Calculated properties

| Formula | Space group | Method | Remark | Net magnetic moment per formula unit [μB] |
|---|---|---|---|---|
| CoMg4Ni | F-43m, No. 216 | r2SCAN | - | 1.42 |
| BiC6F3 | P3m1, No. 156 | r2SCAN+rVV10 | - | 0.00 |
| ThCr2Si2-type Co2Si2Sr | I4/mmm, No. 139 | PBEsol | - | 0.00 |
| CrAu2Pd | P4/mmm | vdW-DF-cx | other calculations of this phase find no net moment | 4.16 |
| Ag24P7RuTe32 | Cm, No. 8 | r2SCAN+rVV10 | - | 0.00 |
| Fe3Pd4Ni2 | C2/m | r2SCAN | another spin order may be lower | 12.30 |
| NbP2O7 | P-1 | r2SCAN | the magnetic order is undecided | 1.0 |
| N2SnZn | P3m1, No. 156 | HSE06 | - | 0.00 |
| Co3Li4O8W | R-3m, No. 166 | PBE+U | another spin order may be lower | 8.99 |
| CrMgN2 | P63/mmc, No. 194 | r2SCAN | - | 0.00 |
| TaMo2O8 | Cm | r2SCAN+U+rVV10 | - | 0.00 |
| Cr4Ni3O9 | C2/c, No. 15 | r2SCAN | - | 0.00 |
| matlockite ClFPb | - | HSE06 | - | 0.00 |
| O8TiV2Zr | C222, No. 21 | PBEsol | another spin order may be lower | 1.95 |
| BaIrPtO6 | P312 | PBEsol | other calculations of this phase find no net moment | 1.44 |
| Fe5Na4O10 | P-1, No. 2 | r2SCAN+U | the magnetic order is undecided | 4.00 |
| O6PtSc2Zr | C2/m, No. 12 | r2SCAN | - | 0.00 |
| FH5O2 | P21212, No. 18 | r2SCAN+rVV10 | - | 0.00 |
| N2PU2 | I4/mmm, No. 139 | PBEsol | another spin order may be lower | 2.74 |
| AgCu2NaO4 | C2/m, No. 12 | HSE06 | - | 0.00 |
| MgZr6S8 | Fm-3m | r2SCAN | - | 0.00 |
| AgCl6Cs2Rh | P-3m1, No. 164 | r2SCAN+rVV10 | - | 0.00 |
| Ruddlesden-Popper Ca4Mn3O10 | - | r2SCAN+U | - | 0.00 |
| LaIrIn2 | Cmcm | r2SCAN | - | 0.00 |
| CrCuSrTe3 | P21/m, No. 11 | r2SCAN+rVV10 | - | 0.00 |
| AgAl6Co3Pt2 | P-3m1, No. 164 | PBEsol | another spin order may be lower | 1.34 |
| AlO9Sr2V2 | P21/m, No. 11 | r2SCAN+U | - | 0.00 |
| HfNTi3 | Pmn21, No. 31 | r2SCAN | - | 0.00 |
| CdSnAs | R-3m | r2SCAN+rVV10 | - | 0.00 |
| AuPt2Rh | P4/mmm, No. 123 | r2SCAN | - | 1.93 |
| Sb2Zn | P21/c, No. 14 | HSE06 | - | 0.00 |
| NiAs-type CuSn | - | r2SCAN | - | 0.00 |